Computed values

LDA run on anatase HfO2 (I4_1/amd) (remark: doubtful: it includes the strain energy of another functional's geometry) finished: formation energy from the elements = -3.83 eV atom⁻¹ [observed: HfO2 (phase not stated): formation enthalpy = -1113 kJ/mol (298 K)]
r2SCAN+rVV10 run on Mg3AgSb3 (P3m1) finished: formation energy from the elements = -0.24 eV atom⁻¹
r2SCAN+rVV10 run on AgTe5 (Cmcm) finished: formation energy from the elements = 0.00 eV atom⁻¹
r2SCAN+rVV10 run on Ga2ReSn (P4_2/mnm) finished: formation energy from the elements = 0.02 eV atom⁻¹
r2SCAN+U run on Ba6O8U (Fm-3m) finished: formation energy from the elements = -3.03 eV atom⁻¹
optB86b-vdW run on ordered Mg0.4Zn0.6S0.4Se0.6 (R3m) (remark: doubtful: it includes the strain energy of another functional's geometry) finished: formation energy from the elements = -1.00 eV atom⁻¹
B3LYP run on HgIn2S4 (Fd-3m) finished: formation energy from the elements = -0.52 eV atom⁻¹
LDA run on As2B2GaSb (I-4m2) finished: formation energy from the elements = 0.14 eV atom⁻¹
r2SCAN run on Be3ZnS3Se (R3m) finished: formation energy from the elements = -1.05 eV atom⁻¹
r2SCAN run on CCoY (P4/mmm) finished: formation energy from the elements = -0.30 eV atom⁻¹
r2SCAN run on MoPRu (Pnma) finished: formation energy from the elements = -0.56 eV atom⁻¹
r2SCAN run on InLi2O4Sc (P2/m) finished: formation energy from the elements = -2.54 eV atom⁻¹
r2SCAN run on ordered Ta0.5Nb1.5AsBi (Cm) finished: formation energy from the elements = -0.21 eV atom⁻¹
r2SCAN+rVV10 run on K2AgNbS4 (Fddd) finished: formation energy from the elements = -1.16 eV atom⁻¹
r2SCAN+U run on AlMnO3 (P-1) finished: formation energy from the elements = -2.66 eV atom⁻¹
LDA run on Br2CY2 (R-3m) finished: formation energy from the elements = -1.58 eV atom⁻¹